Y3TaN4 (Cmmm) / r2SCAN / elongation of the crystal's equilibrium form 1.1 / flatness of the equilibrium crystal shape 1.01 / Wulff area ratio A_{hkl}/A_total for the dominant form 69 % / weighted surface energy of the Wulff shape 1.204 J m-2 / E_f of a 5 nm nanoparticle -1.594 eV per atom / ECS sphericity 0.81
orthorhombic Sr₂MnAs₂ (Ibam, orthorhombic) / r2SCAN+rVV10 / elongation of the crystal's equilibrium form 1.13 / flatness of the equilibrium crystal shape 1.26 / Wulff area ratio A_{hkl}/A_total for the dominant form 31 % / weighted surface energy of the Wulff shape 0.823 J m-2 / E_f of a 5 nm nanoparticle -1.007 eV per atom / ECS sphericity 0.92
Zr2PI2 (P-3m1) / r2SCAN+D4 / elongation of the crystal's equilibrium form 1 / flatness of the equilibrium crystal shape 6.33 / Wulff area ratio A_{hkl}/A_total for the dominant form 73 % / weighted surface energy of the Wulff shape 0.24 J m-2 / E_f of a 5 nm nanoparticle -1.260 eV per atom
tetragonal V₂SiO₅ (I4₁/amd, tetragonal) / r2SCAN / elongation of the crystal's equilibrium form 1 / flatness of the equilibrium crystal shape 1.15 / weighted surface energy of the Wulff shape 1.54 J m-2 / E_f of a 5 nm nanoparticle -2.644 eV per atom / A({001})/A_total from the Wulff construction 19.3 %